DFT results

DFT-r2SCAN run on dysprosium disulfide (DyS2) (P4/nmm, #129) finished: volume of the conventional unit cell (Z = 2) = 117.7 Å³, volume per atom = 19.61 Å³
PBE+U run on MnO4Rb6 (P6_3mc, #186) finished: unit cell volume (Z = 2) = 507.5 Å³